Simulation summary

Within HSE06 with spin–orbit coupling, electrons in CaZn2P2 in P-3m1 is found to have a Seebeck coefficient at 300 K and a carrier concentration of 1e+18 cm⁻³ of -516 μV K⁻¹, a Seebeck coefficient at 300 K and a carrier concentration of 1e+19 cm⁻³ of -320 μV K⁻¹, a Seebeck coefficient at 300 K and a carrier concentration of 1e+20 cm⁻³ of -141 μV K⁻¹ and a Seebeck coefficient at 300 K and a carrier concentration of 1e+21 cm⁻³ of -39 μV K⁻¹.
Within r²SCAN, Li2S4TaV in P-6m2 is found to have a highest spin moment in any atom-centred sphere of 1.27 μB.
Within HSE06 with spin–orbit coupling, In0.5Al0.125Ga0.375P/Zn0.875Mg0.125Se0.75Te0.25 on GaAs(110) (remark: this method failed a lab check: barrier for electrons) is found to have a conduction band offset of the second layer with respect to the first layer of -0.090 eV.
Within r²SCAN, MnPd2 in Pnma is found to have a percentage of the positive CTE contribution offset by negative-Grüneisen modes at 300 K (r2SCAN) of 0.00 % and an αV/3 at 300 K (r2SCAN, full QHA) of 14.0 ×10⁻⁶ K⁻¹.
Fm-3m YB12(110) on R-3c GaF3(01-12) was studied in r2SCAN+rVV10, where its shortest nearest-neighbour distance across the interface equals 1.42 Å and its dipole-induced potential shift at the interface equals -2.19 eV.
Within r²SCAN, O4SnZr in P2/c is found to have a volume of 12.2 Å^3/atom.
Fm-3m Pd(110) on I-42d ZnSnAs2(110) was studied in r2SCAN+rVV10 (remark: this method failed a lab check: work of separation), where its work of separation W_sep equals 3.02 J/m^2.
A fluorine substitutional on oxygen in CdO6Rb2Se2 in R-3m was studied in r2SCAN with HSE06 band edges, where its FWHM at 300 K of the luminescence from electron capture by a centre of charge +1 equals 0.87 eV.